First-principles data

Pt12FeTi3 [No. 123] by r2SCAN → largest on-site spin moment (sphere-integrated) 3.63 μB
Ti4YN6 [No. 63] by r2SCAN → modulus of rigidity 159 GPa, Young's modulus E 391 GPa
IrFe5Si2 [No. 115] by r2SCAN → modulus of rigidity 65 GPa
chalcopyrite AGSe by r2SCAN+rVV10 → ΔE(VB1–VB2) 0.20 eV
Ga3IrDy2 [No. 194] by r2SCAN → crystallographic density Dx 10.93 g/cm3, decomposition energy (negative if stable) 48 meV/atom, N(EF) 0.24 per eV per atom
HfPu3Na4Te8 [No. 166] by r2SCAN+rVV10 → density of states at the Fermi level with spin-orbit coupling 0.90 per eV per atom
bismuth orthoborate [No. 160] by HSE06 → calculated E_gap 4.5 eV
LiLa2RuO6 [P21/c], at 300 K by r2SCAN → phononic part of the thermal conductivity for heat flow along the crystallographic a axis 3.5 W/m-K, lattice thermal conductivity along the b axis 2.4 W/m-K, LTC along the c-axis 3.7 W/m-K
C24H20FeN10O2 [No. 2] by r2SCAN+rVV10 shifted to the HSE06 gap → long-wavelength refractive index 1.89, electronic part of the relative permittivity (εel) 3.56, long-wavelength birefringence 0.646, Δn(589 nm) 0.494, photon energy hν at the 1 per micron onset of direct absorption 1.91 eV, calculated offset of the absorption onset above the band gap 0.00 eV
ZnBi3Ba4O12 [No. 229] by r2SCAN → reflectivity for light of wavelength 450 nm 16 %, reflectivity for light of wavelength 550 nm 19 %, reflectivity for light of wavelength 633 nm 15 %, reflectivity for light of wavelength 650 nm 14 %
cubic indium(III) oxide, Zr–Sn complex (Zr_In–Sn_In) by HSE06 → pair binding energy (Fermi level at the host's own trapped hole's level, > 0 is attractive) -0.32 eV, pair binding energy (Fermi energy at mid-gap, > 0 is attractive) -0.32 eV, pair binding energy (Fermi energy at the conduction band edge, > 0 is attractive) -0.32 eV, pair binding energy (neutral pair from neutral constituents, > 0 is attractive) -0.32 eV
In3IrRhZr3 [No. 174] by r2SCAN → intraband plasma frequency Ωp 3.4 eV, ⟨v_F²⟩^(1/2) 0.52 ×10⁶ m/s, total density of states at EF (spin up + spin down) 0.34 per eV per atom, electron–phonon mass-enhancement parameter λ 0.27, λtr 0.30, energy below which phonons contribute 50% of the transport coupling constant λtr 14 meV
Ca3ScPd4 [P4/mmm] by r2SCAN → partial DOS of Ca 3d states at EF per eV and Ca atom 0.30, partial DOS of Sc 3d states at EF per eV and Sc atom 0.80, partial DOS of Pd 4d states at EF per eV and Pd atom 0.15
Tc2TiPa [No. 225] by r2SCAN, harmonic → lowest optical phonon frequency ω_opt(Γ) in r2SCAN (< 0 if imaginary) 120 cm⁻¹, frequency of the top phonon branch at Γ at the r2SCAN level, ignoring LO-TO splitting 228 cm⁻¹, lowest cell-doubling phonon frequency (r2SCAN, negative if imaginary) 67 cm⁻¹, r2SCAN imaginary soft-mode frequency (most negative value, 0 if none) 0 cm⁻¹, max. phonon freq. (r2SCAN) 240 cm⁻¹, first moment of the normalized r2SCAN phonon density of states 136 cm⁻¹
Cu24Sr7LiO32 [No. 8] by a learned potential, on a structure that the potential relaxed and DFT didn't → volume of the MLFF-optimized structure without DFT optimization 12.92 Å^3/atom, E_f (MLIP energy and geometry, not DFT-relaxed) -1.284 eV per atom, ΔE_MLIP vs. competing phases (MLIP-relaxed, not DFT-relaxed) 44 meV/atom
PuSrO4 [No. 12] by r2SCAN+U → Pu 6d PDOS per atom integrated over occupied states 1.5, DOS-weighted average of E − E_VBM over occupied Pu 6d states -4.05 eV, Pu 5f PDOS per atom integrated over occupied states 4.7, DOS-weighted average of E − E_VBM over occupied Pu 5f states -2.32 eV, O 2p PDOS per atom integrated over occupied states 4.7, DOS-weighted average of E − E_VBM over occupied O 2p states -2.92 eV
In3ZnBa3 [No. 12] by r2SCAN → g(EF) 0.52 per eV per atom
forsterite (Mg2SiO4) [Pnma] by r2SCAN → mean static relative permittivity εs 6.8, mean polar phonon frequency 85 meV, average phonon energy 58 meV [measured: static permittivity = 6.22 (forsterite, 298 K)]
(100)-oriented AlRhRuZr surface [No. 216], ZrAl-terminated, with RuRh beneath by r2SCAN → work function φ 3.6 eV
lautarite calcium iodate [No. 14] by r2SCAN → E_above_hull 0.0 meV/atom, cohesive energy (E_coh) 3.52 eV per atom, crystallographic density Dx 4.56 g/cm3, energy of formation including the spin-orbit interaction -1.104 eV per atom [measured: density = 4.59 g/cm³ (lautarite, 293 K), formation enthalpy = -1002.5 kJ/mol (single crystal, 298 K)]
Er3PrS6 [No. 11] by r2SCAN (remark: 4f levels left out) → E_above_hull 0.0 meV/atom, crystallographic density Dx 5.95 g/cm3
Nd2MgRuO6 [P21/c] by r2SCAN → single-crystal elastic constant C11 257 GPa, single-crystal elastic constant C12 143 GPa, single-crystal elastic constant C13 128 GPa, single-crystal elastic constant C22 177 GPa, single-crystal elastic constant C23 158 GPa, single-crystal elastic constant C33 239 GPa
Al2GaLi3O6 [No. 12] by r2SCAN + spin-orbit coupling → valence-band spin splitting 0.00 meV, spin-splitting coefficient αVB 0.00 eV Å, conduction band spin-splitting energy 0.00 meV, k-linear conduction-band spin-splitting coefficient 0.00 eV Å
InCuPd [No. 187] by PET-OMat-S (machine-learned potential) (remark: without LO-TO splitting) → highest Γ-point phonon frequency 205 cm⁻¹